Calculated properties

When Rh2Te3 (rhodium telluride) (P6_322) is calculated with r2SCAN, the unit cell volume (10 atoms) is 230.8 Å³.